First-principles data

wollastonite (CaSiO3) in P-1, antimony substitutional on silicon by the study of a defect in HSE06 (with r2SCAN's lattice and size correction) -> HSE06 donor charge transition level below the conduction band minimum 3.59 eV, EA − E_VBM of the defect (HSE06) 3.31 eV, depth of the deepest CTL from the closest band edge (HSE06 hybrid functional) 3.31 eV
AlBe2CuS4 in Pmn21, nickel substitutional on copper by the study of a defect in HSE06 (with r2SCAN's lattice and size correction) -> HSE06 donor charge transition level below the conduction band minimum 3.16 eV, EA − E_VBM of the defect (HSE06) 3.08 eV, depth of the deepest CTL from the closest band edge (HSE06 hybrid functional) 0.91 eV